Simulation summary

HSE06 hybrid DFT gives a tin antisite on the strontium site (SnSr) in SrSnO₃ (strontium stannate) in Cmcm an E(0/2+) - E_VBM of 2.32 eV and an E_CBM - E(0/2+) of 1.81 eV.